Au-197 Moessbauer spectrometry of ScAuZn$_2$ (Fm$\bar{3}$m) was studied in r2SCAN, where its quadrupole splitting ΔE$_Q$ of Au equals 0.00 mm/s. Within r2SCAN, Au-197 Moessbauer spectrometry of Ba$_2$Sr$_6$RhAu (Fm$\bar{3}$m) is found to have a quadrupole splitting ΔE$_Q$ of Au of 0.00 mm/s.